Rh$_3$LaB in Pm$\bar{3}$m / DFT-r2SCAN / unit cell volume (5 atoms) 77.20 Å³
Nb$_4$S$_3$Se$_5$ in P3m1 / PBE+D3(BJ) / unit cell volume 236.4 Å³ / number of formula units Z 1
C$_{11}$H$_6$O$_{10}$ in P2$_1$/c / DFT-r2SCAN / unit cell volume 640.4 Å³ / number of formula units Z 2
CdSr$_2$Ge$_2$OS$_6$ in P$\bar{4}$2$_1$m / BLYP / unit cell volume 630.2 Å³ / number of formula units Z 2
aluminum chloride in R$\bar{3}$c / PET-OMat-S (machine-learned potential) / unit cell volume (hexagonal axes, 24 atoms) 506.8 Å³
cubic calcium titanate in Pm$\bar{3}$m / PET-OMat-S (machine-learned potential) / unit cell volume (Z = 1) 58.78 Å³
Tc$_2$Mg$_5$N$_8$ in Pm / DFT-r2SCAN / unit cell volume (Z = 1) 204.6 Å³ / volume per atom 13.64 Å³
ordered Hf$_{0.5}$Zr$_{0.5}$O$_2$ in I$\bar{4}$m2 / DFT-PBE / unit cell volume (12 atoms) 173.0 Å³ / volume per atom 14.42 Å³
Pb$_4$C$_3$Ge in P3m1 / rev-vdW-DF2 / unit cell volume 175.2 Å³ / number of atoms in the cell 8 / volume per atom 21.90 Å³
Sc$_3$Y$_2$S$_6$ in C2/m / DFT-r2SCAN / unit cell volume 454.7 Å³ / number of formula units Z 2
TiSnHf$_2$O$_8$ in Cmm2 / PET-OMat-S (machine-learned potential) / unit cell volume 292.4 Å³ / number of atoms in the cell 24
MoNbZrS$_5$ in P1 / r2SCAN+rVV10 / unit cell volume 899.5 Å³ / number of atoms in the cell 48
α-cadmium sulfate in Pmn2$_1$ / r2SCAN0 / unit cell volume 145.0 Å³ / number of atoms in the cell 12
Nb$_2$Ge in P4/nmm / rev-vdW-DF2 / unit cell volume (Z = 2) 102.7 Å³ / volume per atom 17.11 Å³
ordered In$_{0.5}$Ga$_{0.5}$N in R3m / DFT-PBE / unit cell volume (hexagonal axes) 166.9 Å³ / number of atoms in the cell 12
filled skutterudite Ru$_4$PrP$_{12}$ / DFT-r2SCAN / unit cell volume (Z = 2) 527.3 Å³
Rh2SnAs in Pmn21 / DFT-r2SCAN / unit cell volume 135.4 Å³ / number of formula units Z 2 / volume per atom 16.92 Å³
Ga4As2NSb in Pm / DFT-PBE / unit cell volume 173.0 Å³ / number of atoms in the cell 8
FeMnSr$_2$O$_6$ in Fm$\bar{3}$m / r2SCAN+U / unit cell volume (Z = 4) 456.0 Å³ / volume per atom 11.40 Å³
NaCl-type barium oxide / AFQMC / unit cell volume 169.6 Å³ / number of atoms in the cell 8
B2 IrAl in Pm-3m / DFT-PBE / unit cell volume (2 atoms) 27.43 Å³
ordered Sn$_{0.5}$Si$_{0.5}$Ge$_2$N$_4$ in Pm / HSEsol+SOC / unit cell volume 173.0 Å³ / number of atoms in the cell 14
Lu2NiO5 in C2/m / r2SCAN+U / unit cell volume 182.1 Å³ / number of formula units Z 2 / volume per atom 11.38 Å³
Li2Cr2(HPO4)3(PO4) in P1 / r2SCAN+U / unit cell volume 272.7 Å³ / number of atoms in the cell 27
Ba3Ho2O6 in Cmcm / DFT-HSE06 / unit cell volume (44 atoms) 776.2 Å³
TaGe in Fdd2 / OFR2 / unit cell volume (16 atoms) 281.3 Å³
Y$_2$PTe$_2$S in P$\bar{3}$m1 / DFT-PBE / unit cell volume (Z = 1) 147.8 Å³
SnGa$_2$Pd$_7$ in I4/mmm / DFT-r2SCAN / unit cell volume 323.4 Å³ / number of formula units Z 2
Cu$_3$Zn in Fm$\bar{3}$m / DFT-PBEsol / unit cell volume 188.7 Å³ / number of atoms in the cell 16
MoVC in Pca2$_1$ / DFT-r2SCAN / unit cell volume 139.0 Å³ / number of atoms in the cell 12
Pb$_4$Pt in Ccce / DFT-PBE / unit cell volume 582.2 Å³ / number of atoms in the cell 20 / volume per atom 29.11 Å³
In2GaAl2N5 in F222 / DFT-r2SCAN / unit cell volume (40 atoms) 500.9 Å³ / volume per atom 12.52 Å³